formula & space group & case & functional & result \\
\hline
MgZn2TeO6 & C2/c & at 600 K & r²SCAN & phonon thermal conductivity along the a axis 4.5 W/(m·K); b-axis lattice thermal conductivity 5.6 W/(m·K); lattice thermal conductivity along [001] 6.4 W/(m·K) \\
Zr3GaN & Cmcm & (010) surface & r²SCAN & surface energy 2.18 J m-2 \\